Computed values

LaSc5Al4 (P4/mmm) was studied in r2SCAN meta-GGA, where its interband part of Im ε(ω) at a photon energy of 3 eV equals 12 and its interband part of Im ε(ω) at a photon energy of 5 eV equals 5.3.

Within r2SCAN meta-GGA, Ga4Al2As5Sb (P3m1) is found to have a mean atomic volume of 23.9 A^3/atom.

MnF3 (Pbam) was studied in r2SCAN+U, where its spin splitting between the valence band edges equals 2.34 eV and its CBM offset between the two spin channels equals 3.17 eV.

Within r2SCAN meta-GGA, LaScTeO6 (P-31c) (remark: without LO-TO splitting) is found to have a highest phonon wavenumber at q = 0 (without LO–TO splitting) of 720 cm-1.

SnTiSSe3 (Pm) was studied in rev-vdW-DF2, where its heat of formation equals -0.75 eV per atom.

HfTiSi2 (Pmn21) was studied in r2SCAN meta-GGA, where its interband part of Im ε(ω) at a photon energy of 3 eV equals 13 and its interband part of Im ε(ω) at a photon energy of 5 eV equals 12.

Within DFT (PBEsol), K2S (Fm-3m) is found to have a heat of formation of -1.08 eV per atom. In the lab, it shows a formation enthalpy of -376.6 kJ/mol (cubic, 298 K).

Sb on Se's site in Rb3GePSe7 (P-1) (site 2i at 0.04 0.93 0.69) was studied in HSE06 hybrid DFT, where its E(+1/0) - E_VBM equals 0.98 eV, its donor ionization energy (+1/0) equals 1.52 eV, its acceptor ionization energy (0/-1) equals 1.50 eV and its E_CBM - E(0/-1) equals 1.00 eV.

Valence-band holes in LiGeBO4 (I-4) was studied in r2SCAN + SOC, where its peak relaxation-time-normalized power factor at 300 K equals 31 ×10¹⁰ W/(m K² s), its peak relaxation-time-normalized power factor at 600 K equals 38 ×10¹⁰ W/(m K² s) and its peak relaxation-time-normalized power factor at 900 K equals 38 ×10¹⁰ W/(m K² s).

Within r2SCAN meta-GGA, Pd7In3 (C2/m) is found to have a spectral reflectance R(λ) at 450 nm of 56 %, a spectral reflectance R(λ) at 550 nm of 62 %, a spectral reflectance R(λ) at 633 nm of 66 % and a spectral reflectance R(λ) at 650 nm of 66 %.

La2Mn2O3Te2 (Immm) was studied in TASK, where its largest local magnetic moment (spin contribution) equals 4.480 μB.

Within r2SCAN+U, ZnNiTiO4 (Imma) is found to have a Zn 3d orbital occupancy per atom of 9.9, a centroid of the occupied Zn 3d PDOS (E_VBM = 0) of -5.01 eV, a Ni 3d orbital occupancy per atom of 8.2, a centroid of the occupied Ni 3d PDOS (E_VBM = 0) of -2.63 eV, a Ti 3d orbital occupancy per atom of 1.9 and a centroid of the occupied Ti 3d PDOS (E_VBM = 0) of -4.17 eV.

SrCaMg2Au4 (R-3m) was studied in r2SCAN meta-GGA, where its K0 equals 51 GPa.

Within r2SCAN meta-GGA, Y2CoGe (Amm2) is found to have a mean Co spin magnetic moment including the spin polarization it induces of 0.90 μB.

Within r2SCAN meta-GGA, Sc2Co2Sn2C (C2/m) is found to have a principal EFG component Vzz at the Sc site of -1.65 ×10²¹ V/m², a scandium electric field gradient (EFG) asymmetry parameter of 0.28, a magnitude of CQ(Sc) of 8.80 MHz, a highest nuclear quadrupole resonance frequency of scandium of 1.87 MHz, a principal EFG component Vzz at the Co site of 1.87 ×10²¹ V/m² and a cobalt electric field gradient (EFG) asymmetry parameter of 1.

Within BEEF-vdW, L12 ZrRh3 (Pm-3m) is found to have a stiffness matrix element C33 of 300 GPa, a stiffness matrix element C44 of 136 GPa and a stiffness matrix element C66 of 136 GPa.